Simulation summary

Formula, Symmetry, Method, Average imaginary part of the interband relative permittivity (800–2500 nm)
Ir2FeGa, No. 139, r2SCAN, 14
CrZn2Al, No. 123, r2SCAN, 32
NbRh6Pt2, No. 12, r2SCAN, 100
AcRhSbO, No. 129, r2SCAN, 5.7